DFT results

Calculations on GaAgPH (space group P3m1) with rMS-RPBEl yield a hole eff. mass (directional harmonic avg.) of 0.298 m_0.

With r2SCAN+rVV10 with HSE06 band edges, we obtain for SnSe2 on CdI2 (remark: this method failed a lab check: barrier for holes) a valence band lineup (bottom layer measured from the top layer) of -0.178 eV.

Calculations on IrCo3Hf2 (space group R-3m) with r2SCAN meta-GGA yield an average Bader volume of Hf of 13.5 Å^3, an average Bader volume of Co of 13.0 Å^3 and an average Bader volume of Ir of 21.6 Å^3.

Calculations on GaZn3B6PO12 (space group R3m) with r2SCAN meta-GGA yield an atomic volume of 9.6 Å3/atom.

Calculations on In3Nb12Sb (space group Pmmm) with r2SCAN meta-GGA yield a Nb 4d PDOS at EF (states/eV/Nb atom) of 1.62, an In 5s PDOS at EF (states/eV/In atom) of 0.037, an In 5p PDOS at EF (states/eV/In atom) of 0.51, a Sb 5s PDOS at EF (states/eV/Sb atom) of 0.037 and a Sb 5p PDOS at EF (states/eV/Sb atom) of 0.24.

Calculations on w-indium nitride with HSE06 with spin–orbit coupling yield a me* (lightest direction) of 0.071 m_0, a me* (heaviest direction) of 0.076 m_0, a conduction-band density-of-states effective mass of 0.068 m_0, a conduction band effective density of states Nc at 300 K of 4.5e+17 per cm³, a hole eff. mass of 1.5 m_0 and a hole effective mass along the lightest direction of 1.5 m_0. Experiment gives it an electron mass of 0.07 m_e (wurtzite).

Calculations on beryllium selenide (space group P4/nmm) with HSE06 hybrid DFT yield a calculated monolayer band gap of 3.91 eV.

Calculations on SnCrO4 (space group C2/m) with r2SCAN+U and HSE06 yield a wavenumber of the highest-lying longitudinal polar phonon of 830 cm-1.

Calculations on BaZn3B2O6F2 (space group P-3) with r2SCAN meta-GGA yield a centroid of the Ba-projected phonon DOS of 87 cm-1, a centroid of the Zn-projected phonon DOS of 188 cm-1, a centroid of the B-projected phonon DOS of 898 cm-1, a centroid of the O-projected phonon DOS of 507 cm-1 and a centroid of the F-projected phonon DOS of 241 cm-1.

Calculations on Rb3CeAc2Se6 (space group C2/m) with r2SCAN+rVV10 yield a CBM effective mass of 25.00 m_0.

Calculations on CeTl2KBr6 (space group P21/c) with r2SCAN+U yield a Ce 4f electron count per atom (filled states) of 1.2, a cerium 4f band centre (filled states only, valence band top at zero) of -0.17 eV, a Br 4p electron count per atom (filled states) of 5.4 and a bromine 4p band centre (filled states only, valence band top at zero) of -2.25 eV.

With r2SCAN+D3(BJ), we obtain for a free-standing 2D crystal of TeSe2 (space group C2/m) (4 layers) an energy of cleavage of 0.37 J/m^2.

Calculations on AlIn3Pd12 (space group P4/mmm) with r2SCAN meta-GGA yield a density of states at the Fermi energy of 0.71 per eV per atom.

Calculations on 1T-chromium ditelluride (on the lattice of NbTe2) with r2SCAN+SOC yield a density of states within about 0.2 eV of the Fermi energy of 0.443 states/eV per atom, a largest atomic spin magnetic moment of 3.086 μB and a largest absolute orbital contribution to an atom's magnetic moment of 0.004 μB.

With r2SCAN meta-GGA, we obtain for HgNaF4 (space group C2/m) a conduction-band density-of-states effective mass of 11 m_0, a conduction band effective density of states Nc at 300 K of 9.6e+20 per cm³, an energy offset of the next same-spin conduction band of 3.05 eV, a hole eff. mass of 15 m_0, a density of states effective mass of holes of 19 m_0 and an effective DOS Nv (T = 300 K) of 2.1e+21 per cm³.

Calculations on Th2Si (space group I4/mcm) with r2SCAN meta-GGA yield a bulk elastic modulus of 82 GPa.

With r2SCAN+rVV10, we obtain for SbAsS3 (space group Pnma) a magnitude of the As quadrupole coupling constant of 103 MHz and a frequency of the uppermost As NQR line of 51.6 MHz.

Calculations on the H_i defect in BaSi2P2 (space group P42mc) with r2SCAN with HSE06 band edges yield a (-1/+1) transition level above the valence band of 0.86 eV and a (-1/+1) transition level below the conduction band of 0.48 eV.

With DFT-LDA, we obtain for NiPt (space group R-3m) an atomic volume of 12.7 Å3/atom.

Calculations on Re3UCs2O12 (space group R-3m) with HSE06 hybrid DFT yield a max. abs. magnetic moment per U atom (within atomic spheres) of 0.94 μB and a max. abs. magnetic moment per Re atom (within atomic spheres) of 0.61 μB.

Calculations on VCr2C2 (space group Cmcm) with DFT (PBEsol) yield a bulk elastic modulus of 317 GPa.

With PBE0-1/3, we obtain for AlScCdSe2Te2 (space group C2) a calculated bandgap energy of 3.10 eV.

Calculations on Ba2Ni3N2 (space group Cmce) with r2SCAN meta-GGA yield an atomic volume of 19.2 Å3/atom.

With r2SCAN+rVV10, we obtain for Zr2I3Cl3 (space group P-62m) an E_above_hull of 22 meV/atom, a cohesive energy of 4.12 eV atom⁻¹, a density of 3.98 g/cm3 and a ΔHf (incl. SOC) of -1.583 eV atom⁻¹.